Formula; Space group; Functional; Result
trigonal RbMgUCl6; P-31c; r2SCAN+U; "absolute value of the nuclear quadrupole coupling constant of magnesium 0.639 MHz; frequency of the uppermost Mg NQR line 0.192 MHz; principal component of the electric field gradient at the chlorine site -4.18 ×10²¹ V/m²; Cl-site field-gradient asymmetry parameter 0.60; absolute value of the nuclear quadrupole coupling constant of chlorine 8.26 MHz; frequency of the uppermost Cl NQR line 4.37 MHz"
tetragonal SrCu2Al2; I4/mmm; r²SCAN; "absolute value of the nuclear quadrupole coupling constant of copper 2.26 MHz; frequency of the uppermost Cu NQR line 1.13 MHz; principal component of the electric field gradient at the aluminum site -0.57 ×10²¹ V/m²; Al-site field-gradient asymmetry parameter 0.00; absolute value of the nuclear quadrupole coupling constant of aluminum 2.00 MHz; frequency of the uppermost Al NQR line 0.601 MHz"
monoclinic NiCuSi; P21/m; r²SCAN; "absolute value of the nuclear quadrupole coupling constant of copper 14.8 MHz; frequency of the uppermost Cu NQR line 7.38 MHz; principal component of the electric field gradient at the silicon site -2.61 ×10²¹ V/m²; Si-site field-gradient asymmetry parameter 0.52"
orthorhombic ZnNi2O3(O2); Pmmn; r2SCAN+U+rVV10; "absolute value of the nuclear quadrupole coupling constant of nickel 14.8 MHz; frequency of the uppermost Ni NQR line 7.55 MHz"
La2Ni8Sb; Amm2; r²SCAN; "absolute value of the nuclear quadrupole coupling constant of antimony 15.4 MHz; frequency of the uppermost Sb NQR line 4.48 MHz"
triclinic SbI3Br2Cl6; P-1; r2SCAN+rVV10; "absolute value of the nuclear quadrupole coupling constant of bromine 642 MHz; frequency of the uppermost Br NQR line 321 MHz"
Ca2InCl5; Cmcm; r2SCAN+rVV10; "absolute value of the nuclear quadrupole coupling constant of indium 73.4 MHz; frequency of the uppermost In NQR line 12.1 MHz"
monoclinic LiEuGdS3; C2/m; r²SCAN; "absolute value of the nuclear quadrupole coupling constant of europium 121 MHz; frequency of the uppermost Eu NQR line 35.0 MHz; principal component of the electric field gradient at the gadolinium site 0.88 ×10²¹ V/m²; Gd-site field-gradient asymmetry parameter 0.74; absolute value of the nuclear quadrupole coupling constant of gadolinium 27.2 MHz; frequency of the uppermost Gd NQR line 14.8 MHz"